When Cu$_{5}$Ni$_{6}$Co [Immm, no. 71] is calculated with SevenNet-l3i5 (machine-learned potential), the unit cell volume (Z = 2) is 267.8 Å³.

We ran r2SCAN+U+rVV10 on CoCuAsO$_{5}$ [P2$_{1}$/c, no. 14] and found that its unit-cell volume (Z = 8) is 592.0 Å³.

When NbW2 [Fmmm] is calculated with vdW-DF-C09, the unit cell volume (Z = 4) is 195.7 Å³.

We ran HSEsol on Y$_{2}$GeS [R-3m, no. 166] and found that its unit cell volume (hexagonal axes) is 274.0 Å³ and its number of formula units Z is 3.

We ran GGA-PBE on RuCo3 [C2/m] and found that its unit cell volume (8 atoms) is 92.85 Å³.

When In$_{9}$PdNi$_{5}$ [P31m, no. 157] is calculated with HSE, the unit cell volume is 270.5 Å³, the number of formula units Z is 1 and the volume per atom is 18.03 Å³.

When Zn$_{3}$HgSe$_{4}$ [Cm, no. 8] is calculated with Stillinger-Weber (force field), the conventional cell volume is 384.3 Å³, the number of formula units Z is 2 and the volume per atom is 24.02 Å³.

We ran r2SCAN+rVV10 on Sb$_{2}$TeSe$_{2}$ [C2/m, no. 12] and found that its cell volume (Z = 4) is 597.4 Å³.

We ran MS2 on CdCs$_{2}$Ge$_{3}$Se$_{8}$ [P2$_{1}$2$_{1}$2$_{1}$, no. 19] and found that its cell volume V (Z = 4) is 1857 Å³ and its volume per atom is 33.16 Å³.

When AlPt$_{2}$Y [Fm-3m, no. 225] is calculated with r²SCAN, the unit cell volume (16 atoms) is 286.4 Å³.

We ran r²SCAN on V2Co3Ga2 [R-3m] and found that its cell volume (hexagonal axes, 21 atoms) is 268.2 Å³.

When Ir$_{8}$V [I4/mmm, no. 139] is calculated with r²SCAN, the volume of the conventional unit cell is 252.7 Å³ and the number of atoms in the cell is 18.

When As$_{2}$Se$_{3}$ [P-3m1, no. 164] is calculated with r2SCAN+D3(BJ), the unit cell volume (5 atoms) is 116.2 Å³.

We ran r²SCAN on PtZr$_{4}$Si$_{4}$ [C2/m, no. 12] and found that its unit cell volume (18 atoms) is 310.7 Å³ and its volume per atom is 17.26 Å³.

We ran DFT-LDA on AgNCO [R3m, no. 160] (remark: doubtful: it relaxed to a cell whose proportions differ from the given one's by over 8%) and found that its cell volume V (hexagonal axes) is 156.5 Å³ and its number of atoms in the cell is 12.

We ran r2SCAN+rVV10 on K$_{2}$GeBr$_{6}$ [Fm-3m, no. 225] and found that its cell volume (36 atoms) is 1080 Å³.